Calculated properties

Calculations on monoclinic potassium yttrium pyrophosphate (KYP2O7) (P21/c) with r2SCAN yield a vibrational contribution to the entropy at 50 K of 25 J/(mol K), a vibrational contribution to the entropy at 100 K of 73 J/(mol K), a vibrational contribution to the entropy at 200 K of 155 J/(mol K), a vibrational contribution to the entropy at 298 K of 222 J/(mol K), a vibrational contribution to the entropy at 600 K of 372 J/(mol K) and a vibrational contribution to the entropy at 1000 K of 499 J/(mol K).
With r²SCAN, quasi-harmonic to first order, at constant pressure, with the electrons' part, if any, we obtain for hexagonal CdTi3N2 (P63/mmc) a heat capacity at constant pressure at 300 K (r2SCAN) of 122.4 J/(mol K).
With r2SCAN, we obtain for tetragonal Ta5W4Au (P4/mmm) an E above hull of 61 meV per atom, a cohesive energy of the solid of 7.57 eV per atom, a density of states at the Fermi energy of 0.87 per eV per atom, a band value of the electronic specific heat coefficient of 20.5 mJ/(mol K²), a mass density of 17.9 g/cm3 and a ΔHf (incl. SOC) of -0.073 eV per atom.
Calculations on orthorhombic BaPtAs2 (Cmcm) with r2SCAN yield an E above hull of 27 meV per atom, a cohesive energy of the solid of 4.33 eV per atom, a density of states at the Fermi energy of 0.32 per eV per atom, a band value of the electronic specific heat coefficient of 2.96 mJ/(mol K²), a mass density of 8.52 g/cm3 and a ΔHf (incl. SOC) of -0.957 eV per atom.
Calculations on cubic VCr2Fe (F-43m) with r2SCAN yield an E above hull of 118 meV per atom, a cohesive energy of the solid of 4.01 eV per atom, a density of states at the Fermi energy of 0.45 per eV per atom, a band value of the electronic specific heat coefficient of 4.24 mJ/(mol K²) and a mass density of 6.74 g/cm3.
Calculations on hexagonal Sc3MnAl3Ge2 (P-62m) with r2SCAN yield an E above hull of 0.0 meV per atom, a cohesive energy of the solid of 4.43 eV per atom, a density of states at the Fermi energy of 0.48 per eV per atom, a band value of the electronic specific heat coefficient of 10.17 mJ/(mol K²) and a mass density of 4.41 g/cm3.
Calculations on Nb2Cr3Mn (R-3m) with r2SCAN yield an E above hull of 133 meV per atom, a cohesive energy of the solid of 4.30 eV per atom, a density of states at the Fermi energy of 0.70 per eV per atom, a band value of the electronic specific heat coefficient of 9.84 mJ/(mol K²) and a mass density of 7.80 g/cm3.
With PBEsol+DMFT, we obtain for HfCr2SiC4 (P3m1) an electronic specific heat coefficient of 9.776 mJ/(mol K²).
With r²SCAN, harmonic, at constant volume, we obtain for BaLaPd4GeSi3 (P4/mmm) a CV(298 K) from r2SCAN harmonic phonons of 235 J/(mol K).
Calculations on rhombohedral Ga2Al3 (R-3m) with r2SCAN yield an E above hull of 73 meV per atom, a cohesive energy of the solid of 3.22 eV per atom, a density of states at the Fermi energy of 0.40 per eV per atom, a band value of the electronic specific heat coefficient of 4.70 mJ/(mol K²) and a mass density of 4.46 g/cm3.
Calculations on Li3TaO4 (P2/c) with r2SCAN yield a molar heat capacity at constant volume at 50 K of 13.6 J/(mol K), a molar heat capacity at constant volume at 100 K of 49.6 J/(mol K), a molar heat capacity at constant volume at 200 K of 115.2 J/(mol K), a molar heat capacity at constant volume at 298 K of 149.6 J/(mol K), a molar heat capacity at constant volume at 600 K of 184.0 J/(mol K) and a molar heat capacity at constant volume at 1000 K of 193.6 J/(mol K).
With PBEsol+DMFT, we obtain for monoclinic Co2Ni2AgAl5 (P2/m) an electronic specific heat coefficient of 16.33 mJ/(mol K²).
With r2SCAN, we obtain for hexagonal Mn12P7 (P-6) an E above hull of 16 meV per atom, a cohesive energy of the solid of 3.83 eV per atom, a density of states at the Fermi energy of 0.45 per eV per atom, a band value of the electronic specific heat coefficient of 20.1 mJ/(mol K²) and a mass density of 6.32 g/cm3.
With r²SCAN, quasi-harmonic to first order, at constant pressure, with the electrons' part, if any, we obtain for sphalerite zinc selenide (ZnSe) a heat capacity at constant pressure at 300 K (r2SCAN) of 47.6 J/(mol K). In the lab, ZnSe (F-43m) shows a heat capacity of 49 J/(mol K) (polycrystal, CVD).
With PBEsol+DMFT, we obtain for Mo2TiVSe8 (Pmm2) an electronic specific heat coefficient of 19.63 mJ/(mol K²).
With r²SCAN+U, we obtain for CsNi(CO3)2 (C2/c) an E above hull of 105 meV per atom, a density of states at the Fermi energy of 0.33 per eV per atom, a band value of the electronic specific heat coefficient of 7.9 mJ/(mol K²) and a mass density of 3.81 g/cm3.